{"formula": "Al1 As4 Ga2 In1", "sg": "I-42m", "xc": "HSE06 hybrid DFT", "calculated direct gap E_g^dir [eV]": 1.41, "calculated band gap in the presence of spin-orbit coupling [eV]": 1.29}
{"formula": "Ba1 O6 Ru1 Ta1", "sg": "P312", "xc": "HSE06 hybrid DFT", "calculated direct gap E_g^dir [eV]": 2.87}
{"formula": "As2 Cl2 Zn1", "sg": "R-3m", "xc": "HSE06+D3", "calculated direct gap E_g^dir [eV]": 2.70, "calculated density [g/cm³]": 4.24, "decomposition energy ΔE_d (compound minus competing phases) [meV atom⁻¹]": 60}
{"formula": "O6 Sc3 Y1", "sg": "P2_1/m", "xc": "GW (G₀W₀@r2SCAN)", "calculated direct gap E_g^dir [eV]": 4.91, "QP weight at the VBM": 0.77, "quasiparticle weight at the conduction band minimum": 0.81, "calculated band gap in the presence of spin-orbit coupling [eV]": 4.91, "calculated spin-orbit-corrected direct band-gap energy [eV]": 4.91}